{"formula": "ZnCd2MgSe4", "sg": "Pm, monoclinic", "case": "at 2 GPa", "xc": "PBEsol", "lowest optical phonon frequency at Γ (imaginary shown as negative) [1/cm]": 26.61}
{"formula": "2H-VTe2", "xc": "r2SCAN+rVV10", "elastic modulus c11 [GPa]": 84.7, "elastic modulus c12 [GPa]": 31.0, "elastic modulus c13 [GPa]": 31.0, "elastic modulus c33 [GPa]": 30.4, "elastic modulus c44 [GPa]": 15.8}
{"formula": "Sc2AgS", "sg": "Cmcm", "xc": "r2SCAN", "reflectivity (450 nm) [%]": 35, "reflectivity (550 nm) [%]": 42, "reflectivity (633 nm) [%]": 60, "reflectivity (650 nm) [%]": 62}
{"formula": "GaCoMnV", "sg": "F-43m, cubic", "case": "j: 1.1, double counting: fixed, bands: r2scan, kelvin: 600", "xc": "r2SCAN+DMFT at 600 K with J = 1.1 eV and a fixed double counting", "change in resistivity ρ on lowering the assumed scattering rate from Γ to Γ/10 [%]": 67}
{"formula": "Nd3Si2S8Br", "sg": "C2/c, monoclinic", "xc": "r2SCAN", "mean longitudinal optical phonon energy [meV]": 26}
{"formula": "Ni5Lu3O12", "sg": "Ia-3d, cubic", "xc": "r2SCAN+U", "ΔE_hull [meV per atom]": 116, "mass density [g/cm³]": 7.63}
{"formula": "Cu12Ca", "sg": "I4/mmm, tetragonal", "xc": "r2SCAN", "imaginary part of the dielectric constant due to interband transitions at 3 eV": 9.2, "imaginary part of the dielectric constant due to interband transitions at 5 eV": 4.2}
{"formula": "Sn4Au2La3", "sg": "C2/m, monoclinic", "xc": "r2SCAN", "average net Bader charge per La atom [e]": 1.55, "average net Bader charge per Au atom [e]": -1.22, "average net Bader charge per Sn atom [e]": -0.55}
{"formula": "In2Ca5N4", "sg": "Cmce, orthorhombic", "case": "(010) facet, N-terminated, with Ca beneath", "xc": "r2SCAN", "work function φ [eV]": 3.12}
{"formula": "Cu2Mg2LaGe2", "sg": "R-3m, rhombohedral", "xc": "r2SCAN", "ΔEf [eV per atom]": -0.46}
{"formula": "PdW3", "sg": "Pm-3n, cubic", "xc": "r2SCAN", "ΔEf [eV per atom]": 0.24}
{"formula": "NbSr2O3N", "sg": "Cmcm, orthorhombic", "case": "p-type transport", "xc": "HSE06 + spin-orbit coupling", "peak τ-scaled power factor σS²/τ at 300 K [×10¹⁰ W/(m K² s)]": 10, "peak τ-scaled power factor σS²/τ at 600 K [×10¹⁰ W/(m K² s)]": 19, "peak τ-scaled power factor σS²/τ at 900 K [×10¹⁰ W/(m K² s)]": 28}